formula, space group, system, method, "cost of the cheapest exchange of two atoms by a learned potential, in cells that it relaxed and DFT didn't [eV]", "height of the lowest other order in the smallest cells, or in any if it lies clearly below the crystal, by a learned potential, in cells that it relaxed and DFT didn't [meV per atom]"
Sc3Hf3Os4Ir2, #164, pair: Ir Os, a learned potential, 0.03, 0.0